Computed values

crystal  space group  case  theory  result
GaCd2CuS4  Cm, monoclinic  mobile electrons  HSE06 + spin-orbit coupling  Seebeck coefficient at 300 K (doping 1e+18 per cm³) -283 μV/K; Seebeck coefficient at 300 K (doping 1e+19 per cm³) -115 μV/K; Seebeck coefficient at 300 K (doping 1e+20 per cm³) -33 μV/K
C24H26N2O14Zn2  P-1, triclinic  -  r²SCAN+rVV10  bulk modulus 26 GPa
In2PtMg  Cmcm, orthorhombic  -  r²SCAN  resistivity times mean free path along worst axis 19.1 ×10⁻¹⁶ Ω m²
ScVO4  P2/c  -  GGA-PBEsol  lowest optical phonon at the zone centre (negative if imaginary) 82.55 cm⁻¹; mean electronic relative permittivity 6.713; long-wavelength refractive index (mean over directions) 2.591
Ga2CrNb6  P-62m, hexagonal  -  r²SCAN  volume 16.8 Å³/atom
Ag2CuPd6  C2/m, monoclinic  -  r²SCAN  shear modulus 48.2 GPa; Young's modulus 131 GPa; Poisson ratio 0.36; density 11.2 g/cm³; hydrostatic bulk modulus 159 GPa; universal anisotropy index 1.5
RuNiBaP2  I-4m2, tetragonal  -  r²SCAN  field gradient Vzz (Ba) -9.67 ×10²¹ V/m²; field gradient's asymmetry (Ba) 0.00; quadrupole coupling size (Ba) 55.2 MHz; highest NQR line (Ba) 27.6 MHz; field gradient Vzz (Ni) -0.20 ×10²¹ V/m²; field gradient's asymmetry (Ni) 0.00
rhombohedral BiAgSe2  -  holes  HSE06 + spin-orbit coupling  Seebeck coefficient at 600 K (doping 1e+18 per cm³) 293 μV/K; Seebeck coefficient at 600 K (doping 1e+19 per cm³) 458 μV/K; Seebeck coefficient at 600 K (doping 1e+20 per cm³) 281 μV/K; Seebeck coefficient at 600 K (doping 1e+21 per cm³) 114 μV/K
La3Sr3Si4  Amm2, orthorhombic  -  r²SCAN  elastic constant (C44) 26.2 GPa; elastic constant (C55) 31.0 GPa; elastic constant (C66) 32.7 GPa
AlGa3P2Sb2  R3m, rhombohedral  -1.2% [11-20] uniaxial strain  r²SCAN+rVV10  computed band gap 0.00 eV
Pd2WTa  P4mm, tetragonal  -  rev-vdW-DF2  volume 15.9 Å³/atom
InRhY4  F-43m, cubic  -  r²SCAN  interband ε2 (0.5 eV) 82; interband ε2 (0.75 eV) 41; interband ε2 (1 eV) 38; interband ε2 (1.25 eV) 33; interband ε2 (1.5 eV) 21; interband ε2 (2 eV) 17
In2Rh  I4/mcm, tetragonal  -  MACE-MPA-0 (machine-learned potential)  energy of formation -0.36 eV/atom
Zn2SiF8  C2/m  -  r²SCAN  electron Frohlich coupling 4.07; electron polaron binding 215 meV; electron polaron mass 1.4 m_e; hole Frohlich coupling 13.7; mean longitudinal polar phonon 50 meV
CuPdTi  I4mm, tetragonal  -  r²SCAN  electrons per atom (filled shells, Ti 3d) 2.8; band centre from the Fermi level (filled shells, Ti 3d) -2.30 eV; electrons per atom (filled shells, Pd 4d) 9.2; band centre from the Fermi level (filled shells, Pd 4d) -3.83 eV; electrons per atom (filled shells, Cu 3d) 9.7; band centre from the Fermi level (filled shells, Cu 3d) -3.34 eV
MoHf2Sb  P4/mmm, tetragonal  -  r²SCAN  magnetisation 0.038 T; spin polarisation at Fermi level -1 %